LiCaP (P6₃/mmc, hexagonal) was studied in PET-OMat-S (machine-learned potential), where its mean atomic volume equals 19 Å^3/atom.

GaPt₂Mg₃ (Ibam, orthorhombic) was studied in r²SCAN, where its ε1 at 633 nm equals -14 and its imaginary part of the dielectric function at 633 nm equals 16.

Within SG4, Zn2Hg4TeSSe4 (Cm) (2 + 2 superlattice) is found to have a mean atomic volume of 27 Å^3/atom.

Electron carriers in UCdPb₂O₆ (P2₁/c, monoclinic) was studied in r²SCAN with spin–orbit coupling (remark: The undoped crystal's own electrons and holes change the coefficient by 10 μV/K or more up to 10¹⁸ per cm³ at 900 K, and the second set's often at heavier doping and lower temperature too. Those values hang on the gap, and on giving electrons and holes the same relaxation time. r2SCAN usually makes a gap too narrow. HSE06 gives these bands a gap of 2.98 eV; The electrons are so heavy that they may hop rather than move in bands, which the calculation assumes), where its thermoelectric power (TEP) at 600 K with doping of 1e+18 per cubic centimetre equals -820 uV/K, its thermoelectric power (TEP) at 600 K with doping of 1e+19 per cubic centimetre equals -621 uV/K, its thermoelectric power (TEP) at 600 K with doping of 1e+20 per cubic centimetre equals -423 uV/K and its thermoelectric power (TEP) at 600 K with doping of 1e+21 per cubic centimetre equals -220 uV/K.

GaCuLaSrO₅ (Cm, monoclinic) was studied in r²SCAN, where its CBM effective mass equals 1.40 m0.

3R-TaS₂ (under uniaxial strain of -3% in the [0001] direction) was studied in optPBE-vdW, where its electronic density of states near the Fermi level (within about 0.2 eV) equals 0.817 states/eV per atom, its mean magnitude of the group velocity on the Fermi surface equals 2.471 10⁵ m/s, its strain-induced change in total energy equals 2.913 meV/atom and its uniaxial stress σ (positive in tension) equals -1.480 GPa.

CoCu₇Sr₂Ba₆O₂₄ (Pmm2, orthorhombic) was studied in r²SCAN, where its nearest-neighbour Co–O distance equals 1.73 Å, its nearest-neighbour Cu–O distance equals 1.81 Å, its nearest-neighbour Sr–O distance equals 2.59 Å and its nearest-neighbour Ba–O distance equals 2.73 Å.

Within r²SCAN, In₇Cu₂Ca₃ (R3̄m, rhombohedral) is found to have an average Bader volume of Ca of 16.5 Å3, an average Bader volume of Cu of 18.3 Å3 and an average Bader volume of In of 28.9 Å3.

Within r²SCAN, Ga₄CuNi₂Ca (R3̄m, rhombohedral) is found to have an average Bader volume of Ca of 14.9 Å3, an average Bader volume of Ni of 15.0 Å3, an average Bader volume of Cu of 11.8 Å3 and an average Bader volume of Ga of 17.8 Å3.

Within HSE, a (201̄)-oriented surface of K₃HSe₂O₈ (C2/c, monoclinic) (half a plane of H termination above O, from the bulk band edges) is found to have a valence band maximum below the vacuum level of 8.4 eV.

A substitutional platinum dopant in diamond (C) was studied in HSE, where its zero-phonon energy for electron capture at a centre of charge +1 equals 2.84 eV, its reorganization energy for electron capture by the q = +1 defect equals 0.30 eV, its average vibrational quantum for electron capture by a centre of charge +1 equals 85 meV, its classical nonradiative multiphonon (NMP) barrier for electron capture in charge state +1 equals 5.31 eV, its free-to-bound emission peak (radiative electron capture, initial q = +1) equals 2.54 eV and its emission FWHM at 300 K for electron capture in charge state +1 equals 0.39 eV.

Within HSE, MnRbAs (P4/nmm, tetragonal) is found to have a calculated electronic band gap of 1.7 eV.

PaBC (Cmcm, orthorhombic) was studied in r²SCAN, where its mass density equals 11.02 g/cm³, its formation energy with respect to competing phases equals -60 meV/atom, its atomization energy per atom equals 7.44 eV/atom and its Fermi-level density of states equals 0.38 per eV per atom.

Within r²SCAN+U, PuK₂Br₅ (Pnma, orthorhombic) is found to have a nearest-neighbour Pu–Br distance of 2.91 Å and a nearest-neighbour K–Br distance of 3.33 Å.

Within Boltzmann equation in r²SCAN+rVV10, with As's mass set to 121.8, chalcopyrite SnMgAs₂ (I4̄2d, tetragonal) (temperature: 300, grain: 20, mass of: As, mass: 121.8) is found to have an average lattice thermal conductivity at 300 K (BTE, r2SCAN) with the atomic mass of one element changed of 13.69 W/(m·K), a largest eigenvalue of κ_lat (r2SCAN, phonon BTE, T = 300 K, one element's mass altered) of 14.36 W/(m·K), a lattice thermal conductivity along the least conductive direction at 300 K (BTE, r2SCAN, one element's atomic mass modified) of 13.35 W/(m·K), a lattice thermal conductivity anisotropy κ_max/κ_min at 300 K with one element's mass changed (BTE, r2SCAN) of 1.08, a r2SCAN BTE isotope-pure κph at T = 300 K, averaged over directions, with one element assigned a different mass of 13.88 W/(m·K) and an average frequency-normalised phonon broadening at 300 K from Boltzmann transport in r2SCAN with a modified mass for one element of 0.76 %.

famatinite Cu₃SbS₄ (under uniaxial strain of +2% in the [100] direction) was studied in r²SCAN, where its lowest optical-branch frequency at the BZ center (negative for an imaginary mode) equals 71.49 cm^-1.